First-principles data

Task: estimate the r2SCAN result for LaIrGaN (P4/nmm).
Answer: shortest Ga–N distance 1.93 Å, shortest La–N distance 2.34 Å and shortest Ir–Ga distance 2.45 Å

Q: What does r2SCAN give for Sr2HfRuO6 (I4/m)?
A: The shortest Ru–O distance is 1.98 Å, the shortest Hf–O distance is 2.06 Å and the shortest Sr–O distance is 2.63 Å.

Task: estimate the r2SCAN+rVV10 result for C8H20N10Ni (P21/c).
Answer: shortest N–H distance 1.01 Å, shortest C–H distance 1.08 Å, shortest C–N distance 1.31 Å and shortest Ni–N distance 1.84 Å

Q: What does r2SCAN+rVV10 give for Y3InO (P-1)?
A: The shortest Y–O distance is 2.17 Å and the distance between nearest indium atoms is 2.95 Å.

Q: What does r2SCAN give for BaSm2PtO5 (P4/mbm)?
A: The shortest Pt–O distance is 2.01 Å, the shortest Sm–O distance is 2.28 Å and the shortest Ba–O distance is 2.96 Å.

Task: estimate the r2SCAN+rVV10 result for Ba5Sb2O2 (C2/m).
Answer: shortest Ba–O distance 2.50 Å and shortest Ba–Sb distance 3.45 Å

Task: estimate the r2SCAN result for Ba2MgB2S6 (R-3m).
Answer: shortest B–S distance 1.82 Å, shortest Mg–S distance 2.59 Å and shortest Ba–S distance 3.30 Å

Task: estimate the r2SCAN result for MnPd6As (P4/mmm).
Answer: shortest Mn–Pd distance 2.76 Å, shortest Pd–As distance 2.76 Å and distance between nearest palladium atoms 2.76 Å

Task: estimate the r2SCAN result for Ni4Rh4Cu (I4/mmm).
Answer: distance between nearest nickel atoms 2.50 Å, distance between nearest rhodium atoms 2.56 Å and shortest Rh–Cu distance 2.60 Å

Task: estimate the r2SCAN result for Nb2V3Mn (R-3m).
Answer: shortest V–Mn distance 2.47 Å and shortest Nb–V distance 2.88 Å

Q: What does r2SCAN give for Y3ZnGe3 (C2/m)?
A: The shortest Zn–Ge distance is 2.53 Å, the distance between nearest germanium atoms is 2.64 Å and the shortest Y–Ge distance is 2.95 Å.

Q: What does r2SCAN give for TiTa4Ir5 (P4/mmm)?
A: The shortest Ti–Ir distance is 2.65 Å and the shortest Ta–Ir distance is 2.79 Å.

Task: estimate the r2SCAN result for MoMn8Ru3 (P3m1).
Answer: distance between nearest manganese atoms 2.29 Å, shortest Mn–Ru distance 2.76 Å and shortest Mo–Ru distance 2.78 Å